| Crystal | Symmetry | Method | Vibrational entropy (50 K) [J/(mol K)] | Vibrational entropy (100 K) [J/(mol K)] | Vibrational entropy (200 K) [J/(mol K)] | Vibrational entropy (298 K) [J/(mol K)] | Vibrational entropy (600 K) [J/(mol K)] | Vibrational entropy (1000 K) [J/(mol K)] |
|---|---|---|---|---|---|---|---|---|
| BaTaF7 | #205 | r2SCAN | 27.0 | 75.6 | 162.0 | 231.3 | 372.6 | 483.3 |